Simulation summary

r²SCAN run on Ba20Al5Ru7O44 (Pm) finished: g(E_F) = 0.088 per eV per atom